Computed values

Task: estimate the DFT (r2SCAN) result for Hf₆CoBi₂ [P6̄2m, hexagonal].
Answer: average on-site harmonic force constant for hafnium 139 N/m, average on-site harmonic force constant for cobalt 102 N/m and average on-site harmonic force constant for bismuth 167 N/m

Q: What does DFT (r2SCAN) give for calcium scandium germanate garnet?
A: The average on-site harmonic force constant for calcium is 125 N/m, the average on-site harmonic force constant for scandium is 272 N/m, the average on-site harmonic force constant for germanium is 568 N/m and the average on-site harmonic force constant for oxygen is 234 N/m.

Q: What does DFT (r2SCAN) give for BaLaAlO₄ [P2₁2₁2₁, orthorhombic]?
A: The average on-site harmonic force constant for barium is 108 N/m, the average on-site harmonic force constant for lanthanum is 184 N/m, the average on-site harmonic force constant for aluminum is 461 N/m and the average on-site harmonic force constant for oxygen is 180 N/m.

Q: What does r2SCAN+U give for SrFeF₄ [I4/mcm, tetragonal]?
A: The average on-site harmonic force constant for strontium is 137 N/m, the average on-site harmonic force constant for iron is 198 N/m and the average on-site harmonic force constant for fluorine is 89 N/m.

Q: What does r2SCAN+rVV10 give for K₂NaBP₂ [C2/m, monoclinic]?
A: The average on-site harmonic force constant for potassium is 28 N/m, the average on-site harmonic force constant for sodium is 38 N/m, the average on-site harmonic force constant for boron is 292 N/m and the average on-site harmonic force constant for phosphorus is 171 N/m.

Q: What does r2SCAN+U give for FeAl(BO₃)₂ [R3̄, rhombohedral]?
A: The average on-site harmonic force constant for iron is 240 N/m, the average on-site harmonic force constant for aluminum is 285 N/m, the average on-site harmonic force constant for boron is 623 N/m and the average on-site harmonic force constant for oxygen is 365 N/m.

Q: What does DFT (r2SCAN) give for BaRh2O6 [P-31m]?
A: The average on-site harmonic force constant for barium is 63 N/m, the average on-site harmonic force constant for rhodium is 565 N/m and the average on-site harmonic force constant for oxygen is 194 N/m.

Q: What does r2SCAN+U give for Mg₂FeIrO₆ [R3, rhombohedral]?
A: The average on-site harmonic force constant for magnesium is 165 N/m, the average on-site harmonic force constant for iron is 211 N/m, the average on-site harmonic force constant for iridium is 646 N/m and the average on-site harmonic force constant for oxygen is 208 N/m.

Q: What does DFT (r2SCAN) give for HfCoGa [P6̄2m, hexagonal]?
A: The average on-site harmonic force constant for hafnium is 162 N/m, the average on-site harmonic force constant for cobalt is 143 N/m and the average on-site harmonic force constant for gallium is 141 N/m.

Q: What does r2SCAN+U give for CaZnCoF₆ [P3̄1c, trigonal]?
A: The average on-site harmonic force constant for calcium is 140 N/m, the average on-site harmonic force constant for zinc is 184 N/m, the average on-site harmonic force constant for cobalt is 219 N/m and the average on-site harmonic force constant for fluorine is 102 N/m.

Task: estimate the DFT (r2SCAN) result for Zn₂(BO₃)(OH) [P2₁, monoclinic].
Answer: average on-site harmonic force constant for zinc 198 N/m, average on-site harmonic force constant for hydrogen 263 N/m, average on-site harmonic force constant for boron 631 N/m and average on-site harmonic force constant for oxygen 360 N/m

Task: estimate the DFT (r2SCAN) result for wurtzite GeSi [P63mc].
Answer: average on-site harmonic force constant for germanium 201 N/m and average on-site harmonic force constant for silicon 206 N/m

Q: What does r2SCAN+rVV10 give for Sr3AsP [P21/c]?
A: The average on-site harmonic force constant for strontium is 69 N/m, the average on-site harmonic force constant for arsenic is 72 N/m and the average on-site harmonic force constant for phosphorus is 81 N/m.

Task: estimate the r2SCAN+rVV10 result for Cs3NbSe4 [Pnma].
Answer: average on-site harmonic force constant for cesium 28 N/m, average on-site harmonic force constant for niobium 362 N/m and average on-site harmonic force constant for selenium 102 N/m

Q: What does DFT (r2SCAN) give for BaZnAsF [P4/nmm, tetragonal]?
A: The average on-site harmonic force constant for barium is 93 N/m, the average on-site harmonic force constant for zinc is 66 N/m, the average on-site harmonic force constant for arsenic is 103 N/m and the average on-site harmonic force constant for fluorine is 61 N/m.

Task: estimate the DFT (r2SCAN) result for BaO [P63/mmc].
Answer: average on-site harmonic force constant for barium 89 N/m and average on-site harmonic force constant for oxygen 57 N/m

Q: What does DFT (r2SCAN) give for spinel CuInSnS₄ [Imma, orthorhombic]?
A: The average on-site harmonic force constant for copper is 49 N/m, the average on-site harmonic force constant for indium is 133 N/m, the average on-site harmonic force constant for tin is 164 N/m and the average on-site harmonic force constant for sulfur is 130 N/m.

Q: What does r2SCAN+rVV10 give for wurtzite gallium antimonide [P6₃mc, hexagonal]?
A: The average on-site harmonic force constant for gallium is 133 N/m and the average on-site harmonic force constant for antimony is 154 N/m.

Task: estimate the r2SCAN+rVV10 result for Mg₃CdTe₄ [P4̄m2, tetragonal].
Answer: average on-site harmonic force constant for magnesium 80 N/m, average on-site harmonic force constant for cadmium 77 N/m and average on-site harmonic force constant for tellurium 97 N/m

Q: What does DFT (r2SCAN) give for perovskite LaZrO₂N?
A: The average on-site harmonic force constant for lanthanum is 160 N/m, the average on-site harmonic force constant for zirconium is 307 N/m, the average on-site harmonic force constant for oxygen is 157 N/m and the average on-site harmonic force constant for nitrogen is 176 N/m.

Q: What does DFT (r2SCAN) give for Yb2O2(CN2) [P-3m1]?
A: The average on-site harmonic force constant for ytterbium is 244 N/m, the average on-site harmonic force constant for carbon is 866 N/m, the average on-site harmonic force constant for oxygen is 201 N/m and the average on-site harmonic force constant for nitrogen is 487 N/m.

Q: What does r2SCAN+U give for RbV(HPO3)2 [Cmc21]?
A: The average on-site harmonic force constant for rubidium is 36 N/m, the average on-site harmonic force constant for vanadium is 324 N/m, the average on-site harmonic force constant for hydrogen is 162 N/m, the average on-site harmonic force constant for phosphorus is 958 N/m and the average on-site harmonic force constant for oxygen is 334 N/m.

Task: estimate the r2SCAN+rVV10 result for Ca8Bi3Sb3 [C2].
Answer: average on-site harmonic force constant for calcium 56 N/m, average on-site harmonic force constant for bismuth 64 N/m and average on-site harmonic force constant for antimony 70 N/m

Task: estimate the r2SCAN+rVV10 result for Rb₄PbBr₆ [R3̄c, rhombohedral].
Answer: average on-site harmonic force constant for rubidium 25 N/m, average on-site harmonic force constant for lead 76 N/m and average on-site harmonic force constant for bromine 33 N/m